Simulation summary

Formula, Space group, Method, Remark, Result
tetragonal PrOBr, P4/nmm, r²SCAN, 4f levels left out, E_hull 0.0 meV per atom; density 6.06 g/cm3
rhombohedral copper niobium oxide (CuNbO3), R-3c, r²SCAN, -, E_hull 81 meV per atom; energy of cohesion 5.87 eV atom⁻¹; density 6.16 g/cm3
Al3CrS6, R3, r²SCAN, -, E_hull 38 meV per atom; energy of cohesion 4.37 eV atom⁻¹; density 3.06 g/cm3
orthorhombic rubidium gold zirconium telluride (Rb2Au2ZrTe4), C222, r2SCAN+rVV10, -, E_hull 3 meV per atom; energy of cohesion 3.67 eV atom⁻¹; density 6.49 g/cm3; E_form (SOC) -0.853 eV atom⁻¹
C20H32CdN4O6S2, P-1, r2SCAN+rVV10, -, E_hull 164 meV per atom; energy of cohesion 4.49 eV atom⁻¹; density 1.78 g/cm3
orthorhombic HfBa2Se3S, Immm, r2SCAN+rVV10, -, E_hull 24 meV per atom; energy of cohesion 5.32 eV atom⁻¹; density 5.78 g/cm3; E_form (SOC) -2.126 eV atom⁻¹
Fr2WOCl5, I4mm, r2SCAN+U+rVV10, -, E_hull 0.0 meV per atom; density 5.06 g/cm3
rhombohedral RuK2Te3O12, R-3m, r²SCAN, -, E_hull 0.0 meV per atom; energy of cohesion 4.02 eV atom⁻¹; density 4.87 g/cm3; E_form (SOC) -1.296 eV atom⁻¹
Ca2CoZrO6, P21/c, r2SCAN+U, -, E_hull 65 meV per atom; density 4.75 g/cm3
monoclinic TiBO3, C2/c, r2SCAN+U, -, E_hull 0.0 meV per atom; density 3.73 g/cm3
rhombohedral SrHfB2O6, R-3, r²SCAN, -, E_hull 0.0 meV per atom; energy of cohesion 6.96 eV atom⁻¹; density 5.25 g/cm3; E_form (SOC) -3.200 eV atom⁻¹
tetragonal copper niobium vanadium telluride (Cu6NbVTe8), P-42m, r2SCAN+rVV10, -, E_hull 0.0 meV per atom; energy of cohesion 3.84 eV atom⁻¹; density 6.33 g/cm3; E_form (SOC) -0.295 eV atom⁻¹
orthorhombic lithium chromium tin sulfide (LiCrSnS4), Imma, r²SCAN, -, E_hull 0.0 meV per atom; energy of cohesion 3.86 eV atom⁻¹; density 3.67 g/cm3; E_form (SOC) -0.979 eV atom⁻¹
K4NpS5, I4/m, r2SCAN+rVV10, -, E_hull 121 meV per atom; energy of cohesion 3.79 eV atom⁻¹; density 3.30 g/cm3; E_form (SOC) -1.399 eV atom⁻¹
triclinic C17H11Cl2CuHgN5, P-1, r2SCAN+rVV10, -, E_hull 278 meV per atom; energy of cohesion 5.09 eV atom⁻¹; density 2.35 g/cm3; E_form (SOC) 0.001 eV atom⁻¹
monoclinic barium zinc iridium oxide (BaZnIrO5), C2/c, r²SCAN, -, E_hull 61 meV per atom; energy of cohesion 4.69 eV atom⁻¹; density 7.08 g/cm3; E_form (SOC) -1.600 eV atom⁻¹